AM05 run on Ca6In2O [Fm-3m, no. 225] (remark: doubtful: it includes the strain energy of another functional's geometry) finished: formation energy = -0.93 eV per atom
r²SCAN with spin–orbit coupling run on SrMnAl4 [Pmma] finished: magnetic anisotropy constant = 0.028 MJ/m³, magnetic anisotropy energy = 0.021 meV per magnetic atom, magnetic anisotropy field = 0.28 T, magnetic hardness parameter = 0.76, bound on the energy product = 12 kJ/m³, spin magnetisation = 0.25 T
PBEsol run on Li2TlGaSe4 [I-42m] finished: formation energy = -0.73 eV per atom
r²SCAN run on TaPtB [Cmcm, no. 63] finished: states at the Fermi level per eV per atom of its element (Ta 5d) = 0.47, states at the Fermi level per eV per atom of its element (Pt 5d) = 0.24, states at the Fermi level per eV per atom of its element (B 2p) = 0.066
r²SCAN run on Er3Cu3Sb4 [I-43d, no. 220] finished: nearest neighbours (Cu–Sb) = 2.63 Å, nearest neighbours (Er–Cu) = 2.91 Å
HSE06 run on C4H4CuN2O4Re [P2_1/c, no. 14] finished: theoretical least direct gap = 2.30 eV, theoretical band gap with spin-orbit coupling = 2.28 eV, theoretical least direct gap with spin-orbit coupling = 2.28 eV
HSE06 with r²SCAN's spin-orbit shift run on BiTeBr/In2Se3-tet van der Waals heterostructure finished: theoretical lower sheet's gap = 1.50 eV
LDA run on Ga6AlAs7 [I-4m2] finished: theoretical band gap = 0.44 eV